DFT results

Calculations on zinc blende magnesium sulphide with a model fitted to full electron-phonon transport (PBEsol, on bands fitted to HSE06's, with spin-orbit coupling) yield a best power factor with holes, as a mean over directions, by a model fitted to full matrix elements of 8.2 μW/(cm K²).